Simulation summary

Task: estimate the r²SCAN with spin–orbit coupling result for BaPd (space group No. 63) (remark: The undoped crystal's own electrons and holes change the coefficient by 10 μV/K or more up to 10²⁰ per cm³ at 300 K, up to 10²¹ at 600 K and up to 10²¹ at 900 K, and the second set's often at heavier doping and lower temperature too. Those values hang on the overlap, and on giving electrons and holes the same relaxation time).
Answer: intrinsic Seebeck coefficient along the c axis at 300 K 59 μV K⁻¹, intrinsic Seebeck coefficient along the c axis at 600 K 63 μV K⁻¹ and intrinsic Seebeck coefficient along the c axis at 900 K 48 μV K⁻¹

Task: estimate the r²SCAN+rVV10 result for amorphous Zn49Sn29Al12Ga10 oxide (remark: a learned potential made the glass).
Answer: harmonic cV at 100 K 0.200 J g⁻¹ K⁻¹, harmonic cV at 150 K 0.292 J g⁻¹ K⁻¹, harmonic cV at 200 K 0.364 J g⁻¹ K⁻¹, harmonic cV at 250 K 0.418 J g⁻¹ K⁻¹, harmonic cV at 300 K 0.458 J g⁻¹ K⁻¹ and harmonic cV at 400 K 0.510 J g⁻¹ K⁻¹

Q: What does r²SCAN give for the (001) surface plane of BaZrO3 (barium zirconium oxide) (space group No. 140) (outermost layer ZrO2, subsurface BaO, from the bulk band edges)?
A: The VBM depth below vacuum is 5.70 eV.

Task: estimate the r²SCAN result for LaY4In5 (space group No. 123).
Answer: nearest-neighbour Y–In distance 3.24 Å and nearest-neighbour La–In distance 3.43 Å

Task: estimate the HISS+SOC result for SrCu2Se2 (space group No. 164).
Answer: lowest optical-branch frequency at the BZ center (negative for an imaginary mode) 53.37 cm-1

Task: estimate the r²SCAN result for La2Ir5Ge4 (space group No. 69).
Answer: Ge 4s orbital occupancy per atom 1.4, DOS-weighted average of E − EF over occupied Ge 4s states -9.83 eV, Ge 4p orbital occupancy per atom 2.7 and DOS-weighted average of E − EF over occupied Ge 4p states -4.36 eV

Task: estimate the r²SCAN+rVV10 result for TlNCl (space group No. 71).
Answer: me*[010] 1.3 m0 and electron effective mass me* along the a direction 1.3 m0

Q: What does r²SCAN give for ThOsSi3 (space group No. 107)?
A: The enthalpy of formation is -0.69 eV per atom.

Task: estimate the r²SCAN result for Na3Ag2HP4O14 (space group No. 2).
Answer: net magnetization 0.00 μB/atom

Q: What does r²SCAN give for La4CoSn2 (space group P21/m)?
A: The plasma frequency is 1.75 eV, the rms band velocity at the Fermi level is 2.71 ×10⁵ m/s, the interconnect figure of merit ρλ is 47.0 ×10⁻¹⁶ Ω m², the minimum plasma frequency is 1.57 eV, the Drude plasma energy (maximum over directions) is 1.96 eV and the product of bulk resistivity and mean free path (ρ0λ) along the optimal axis is 36.2 ×10⁻¹⁶ Ω m².

Q: What does HSE06 give for V2Cu3Pd3 (space group No. 21) (remark: not the ground state; doubtful)?
A: The maximum zone-centre phonon frequency ω_max of the modelled cell is 239.7 cm-1.

Task: estimate the r²SCAN result for AcSF (space group No. 129).
Answer: average Bader volume of Ac 22.0 Å³, average Bader volume of S 28.5 Å³ and average Bader volume of F 12.7 Å³

Q: What does MACE-MPA-0 (machine-learned potential) give for SrNiSnGe2 (space group No. 107)?
A: The bulk modulus B0 is 69 GPa.

Q: What does r²SCAN give for the (001) surface plane of ScSF (space group No. 131)?
A: The surface energy is 0.81 J/m2.

Task: estimate the r²SCAN+U result for Y2CoCrO6 (space group P21/c).
Answer: average electron effective mass 3.40 m0

Q: What does r²SCAN give for Ga5Al (space group No. 65)?
A: The reflectance at 450 nm is 94 %, the reflectance at 550 nm is 94 %, the reflectance at 633 nm is 93 % and the reflectance at 650 nm is 93 %.

Task: estimate the r²SCAN result for MgThSe3 (space group No. 63).
Answer: enthalpy of formation -1.81 eV per atom

Q: What does r²SCAN+rVV10 with HSE06 band edges give for the H interstitial in KNdS2 (space group No. 166) (in the growth environment that most promotes this defect)?
A: The defect formation energy at the valence band maximum (q = +1) is -0.13 eV and the defect formation energy at the valence band maximum (q = -1) is 3.96 eV.

Task: estimate the GGA-PBEsol result for Ag2HgGeSe4 (space group No. 31) ((001) biaxial strain, ε∥ = +2%, ε⊥ = 0).
Answer: E_strain 6.817 meV atom⁻¹ and average in-plane normal stress (+ tensile, − compressive) 2.106 GPa

Task: estimate the r²SCAN result for BaMg3(P2O7)2 (space group No. 14).
Answer: specific heat cv at 298 K 0.636 J g⁻¹ K⁻¹

Task: estimate the r²SCAN+rVV10 shifted to the HSE06 gap result for Cs2SrSnCl6 (space group No. 225).
Answer: threshold energy for direct absorption of 10 per micrometer 4.63 eV, absorption coefficient at 589 nm from direct transitions 0.00 per μm and photovoltaic efficiency limit of a 0.5 μm film from direct optical transitions 0.0 %

Task: estimate the r²SCAN result for Y2O2(CO3) (space group C2/c).
Answer: nearest-neighbour C–O distance 1.27 Å and nearest-neighbour Y–O distance 2.20 Å

Q: What does r²SCAN give for Ag4S3O3 (space group P1) (+2% biaxial strain in the (100) plane)?
A: The E_strain is 3.119 meV atom⁻¹ and the average in-plane normal stress (+ tensile, − compressive) is 1.511 GPa.

Task: estimate the r²SCAN result for HoFe2B2 (space group No. 139).
Answer: interband contribution to ε2 at 0.5 eV 36, interband contribution to ε2 at 0.75 eV 30, interband contribution to ε2 at 1 eV 25, interband contribution to ε2 at 1.25 eV 27, interband contribution to ε2 at 1.5 eV 22 and interband contribution to ε2 at 2 eV 19